formula; symmetry; method; formation enthalpy [eV per atom]; experiment
CaYCdIn; F-43m; r²SCAN; -0.5; -
Fe1 La1 Si1; P4/nmm; GGA-PBE; -0.6; -
ordered Tl₄BSe₃Br₀.₅Cl₀.₅; Cm; r²SCAN; -0.5; -
CaZnBr4; I41/a; r²SCAN+rVV10; -1.6; -
NbVAs; Pnma; r²SCAN; -0.6; -
barium cyanamide (BaCN₂); R-3m; GGA-PBE; -0.8; BaCN2 (phase not stated): formation enthalpy = -63.6 kcal/mol (298 K)
Au1 Ba1 Sb1; P6₃/mmc; r²SCAN; -1.1; -
Ba1 F3 O2 Ta1; P4/nmm; r²SCAN+rVV10; -3.7; -
SrCrSiS4; I-4; r²SCAN+rVV10; -1.3; -
MgCd2WO6; R3; HSEsol; -1.9; -
ordered In₀.₅Ga₁.₅Se₃; P1; r²SCAN; -0.7; -
Cu1 La2 O6 Pa1; P6₃/mmc; r²SCAN; -3.4; -
LaMg3N3; P63/m; HSE; -0.8; -
Br1 I2 La1; Cmcm; r²SCAN+rVV10; -1.9; -
N1 Ta1 W1; P4/nmm; r²SCAN; -0.8; -
TbPd2P2; I4/mmm; r²SCAN; -1.0; -
Ba5 Cd1 Pt2; I4/mcm; r²SCAN; -0.6; -
Ag1 H1 O4 Sc2; R-3m; r²SCAN+rVV10; -2.7; -
Ga3AsSb2; P3m1; PBE+D3; -0.2; -
As3 K3 Sb4; P-3; GGA-PBE; -0.3; -
Al1 La1 N2; P3₁21; r²SCAN+rVV10; -1.6; -
Al4 C4 Ca1 Th1; P-3m1; r²SCAN; -0.4; -
potassium orthovanadate (K₃VO₄); Pmn2₁; r²SCAN; -2.3; -
NaLi3Zr2N4; P3m1; r²SCAN; -1.2; -